According to r²SCAN, Y₆CoIn₂ in Fm-3m has a number of electrons outside the atoms per formula unit of 0.20. According to r2SCAN+rVV10, Ca₆Te₅ in C2/m has a number of electrons outside the atoms per formula unit of 0.81.